First-principles data

[r²SCAN] Pd4In3Sn3 (P2/c): unit cell volume (20 atoms) = 410.5 Å³
[PBE+U] Cr2SiO4 (Fddd): unit cell volume (Z = 8) = 650.2 Å³
[GGA-PBE] TaVO5 (Pm): cell volume V = 90.95 Å³, number of atoms in the cell = 7, volume per atom = 12.99 Å³
[r²SCAN] O3-NaTiS2: cell volume (hexagonal axes) = 220.2 Å³, number of atoms in the cell = 12, volume per atom = 18.35 Å³